* KNaZn3O4 (space group Cm): DFT-r2SCAN ΔE_f -1.61 eV atom⁻¹
* CeAm2O6 (space group P-3m1): DFT-r2SCAN σ_abs/V for a small spherical nanoparticle in water at λ = 400–700 nm 6.9 μm²/μm³, σ_abs/V for a small spherical nanoparticle in water at λ = 700–1350 nm 12 μm²/μm³
* NiMnSbO6 (space group P-31c): DFT-HSE06 computed bandgap 0.00 eV
* Ga4La2NiPt3 (space group P-4m2, #115): DFT-r2SCAN real part of the relative permittivity at 633 nm -4.4, imaginary part of the dielectric constant at a wavelength of 633 nm 15
* BiTiSbO6 (space group P-31c), (0001) surface, ending in half a plane of Bi over 3 O, from the bulk band edges: DFT-r2SCAN VBM depth below vacuum 5.19 eV
* PbSe7TeZn7 (space group P3m1, #156): revPBE0 computed bandgap 1.77 eV
* CaNRh (space group P4_2/mmc, #131): SevenNet-l3i5 (machine-learned potential) elastic stiffness coefficient c44 29.27 GPa, Poisson's ratio (Voigt–Reuss–Hill average) 0.332, polycrystalline longitudinal sound velocity 5.100 km s⁻¹, shear sound speed (polycrystalline) 2.560 km s⁻¹, θ_D from elastic constants 338.5 K
* BaIn2Pt5 (space group Pnma, #62): DFT-r2SCAN ΔE_f -0.59 eV atom⁻¹
* Mo (110) [Im-3m]/Si3N4 (10-10) [P31c] interface: r²SCAN+rVV10 shortest interatomic distance across the interface 2.13 angstrom, dipole potential step across the interface -1.32 eV
* Cd2MgTe5Zn2 (space group Imm2, #44): DFT-r2SCAN lowest optical-branch frequency at the BZ center (negative for an imaginary mode) 31.33 cm⁻¹, average high-frequency dielectric constant 7.051, zero-frequency electronic refractive index (directional average) 2.655
* Fe3(H2)4(PO4)2 (space group P-1): r²SCAN+rVV10 ΔE_f -1.21 eV atom⁻¹
* GeO3Zn (space group Amm2, #38): DFT-r2SCAN (remark: signs depend on the cell's orientation) piezoelectric stress constant (e15) -0.14 C m⁻², piezoelectric stress constant (e24) 0.07 C m⁻², piezoelectric stress constant (e31) 0.16 C m⁻², piezoelectric stress constant (e32) 0.36 C m⁻², piezoelectric stress constant (e33) 0.31 C m⁻²
* CuPd2Pt7Sb2 (space group Cmmm, #65): DFT-r2SCAN ⟨V_Bader⟩(Pd) 15.5 Å^3, ⟨V_Bader⟩(Pt) 17.3 Å^3, ⟨V_Bader⟩(Cu) 10.2 Å^3, ⟨V_Bader⟩(Sb) 16.4 Å^3
* In2S3 (space group I41/amd), electrons: HSE06 + SOC absolute Seebeck coefficient S(T = 900 K) at doping level N = 1e+18 cm⁻³ -427 uV/K, absolute Seebeck coefficient S(T = 900 K) at doping level N = 1e+19 cm⁻³ -236 uV/K, absolute Seebeck coefficient S(T = 900 K) at doping level N = 1e+20 cm⁻³ -85 uV/K
* N3ScY2 (space group P-3m1, #164), zirconium at the yttrium position (ZrY): DD-RSH-CAM (remark: further charges may be stable) (+1/0) donor level above the valence band 0.99 eV, (+1/0) donor level below the conduction band 0.00 eV
* AgTeTl (space group Pnma, #62): r²SCAN+rVV10 phonon contribution to the Helmholtz free energy (T = 50 K) 9 meV atom⁻¹, phonon contribution to the Helmholtz free energy (T = 100 K) -4 meV atom⁻¹, phonon contribution to the Helmholtz free energy (T = 200 K) -46 meV atom⁻¹, phonon contribution to the Helmholtz free energy (T = 298 K) -100 meV atom⁻¹, phonon contribution to the Helmholtz free energy (T = 600 K) -310 meV atom⁻¹, phonon contribution to the Helmholtz free energy (T = 1000 K) -650 meV atom⁻¹